Calculated properties

- β′-molybdic oxide in P2₁/c, No. 14, +2% biaxial strain in the (001) plane: DFT-PBEsol (remark: doubtful) one-third of the trace of the high-frequency dielectric tensor 5.929, long-wavelength refractive index n∞ averaged over polarisation directions 2.435 [experimental value: unstrained MoO3 (Pnma): electronic permittivity = 5 (300 K, average over directions), refractive index = 2.3]
- Na₈Se₃O in Pm3̄m, No. 221: DFT-PBEsol one-third of the trace of the high-frequency dielectric tensor 3.995, long-wavelength refractive index n∞ averaged over polarisation directions 1.999, birefringence Δn (ne − no) 0.000
- Cd3MgS3Te in R3m: DFT-PBEsol (remark: doubtful) one-third of the trace of the high-frequency dielectric tensor 6.361, long-wavelength refractive index n∞ averaged over polarisation directions 2.522
- Cs₂Na₂Mg₄SbAs₃ in I4mm, No. 107, -2.4% biaxial strain in the (001) plane: DFT-PBEsol (remark: doubtful) one-third of the trace of the high-frequency dielectric tensor 7.559, long-wavelength refractive index n∞ averaged over polarisation directions 2.749
- FrCsAt₂ in P4/mmm, No. 123: DFT-r2SCAN one-third of the trace of the high-frequency dielectric tensor 3.448, long-wavelength refractive index n∞ averaged over polarisation directions 1.857, birefringence Δn (ne − no) 0.000
- H6O2ICl in R3m: PBEsol+D3(BJ) one-third of the trace of the high-frequency dielectric tensor 2.938, long-wavelength refractive index n∞ averaged over polarisation directions 1.714, birefringence Δn (ne − no) -0.118
- CaBiAsO₆ in P312, No. 149, +0.5% biaxial strain in the (11-20) plane: SG4 one-third of the trace of the high-frequency dielectric tensor 4.242, long-wavelength refractive index n∞ averaged over polarisation directions 2.060
- Ga₃AlPAs₃ in Pmm2, No. 25, +3% biaxial strain in the (001) plane: DFT-r2SCAN (remark: doubtful: two programs disagree under PBEsol) one-third of the trace of the high-frequency dielectric tensor 10.58, long-wavelength refractive index n∞ averaged over polarisation directions 3.253